[DFT (r2SCAN)] In2Ag3La (space group No. 65): quadrupole coupling size (In) = 93.8 MHz, highest NQR line (In) = 15.6 MHz
[DFT (r2SCAN)] Zn2Pt9Ta (space group No. 123): quadrupole coupling size (Zn) = 1.32 MHz, highest NQR line (Zn) = 0.395 MHz
[DFT (r2SCAN)] LaNa2AtO6 (space group No. 148): quadrupole coupling size (O) = 8.86 MHz, highest NQR line (O) = 2.66 MHz
[r2SCAN+rVV10] MgCuRbSe2 (space group No. 67): quadrupole coupling size (Cu) = 52.0 MHz, highest NQR line (Cu) = 26.6 MHz, field gradient Vzz (Mg) = 0.75 ×10²¹ V/m², field gradient's asymmetry (Mg) = 0.07, quadrupole coupling size (Mg) = 3.63 MHz, highest NQR line (Mg) = 1.09 MHz
[r2SCAN+rVV10] C14H14IN3O3S (space group No. 2): quadrupole coupling size (I) = 3004 MHz, highest NQR line (I) = 901 MHz
[DFT (r2SCAN)] Ir6MnTi (space group No. 123): quadrupole coupling size (Mn) = 3.08 MHz, highest NQR line (Mn) = 0.924 MHz
[DFT (r2SCAN)] Ir2HfMg (space group No. 123): quadrupole coupling size (Hf) = 348 MHz, highest NQR line (Hf) = 74.6 MHz
[DFT (r2SCAN)] InScCa (space group No. 62): quadrupole coupling size (Sc) = 6.41 MHz, highest NQR line (Sc) = 1.28 MHz, field gradient Vzz (In) = -3.97 ×10²¹ V/m², field gradient's asymmetry (In) = 0.58, quadrupole coupling size (In) = 74.1 MHz, highest NQR line (In) = 12.0 MHz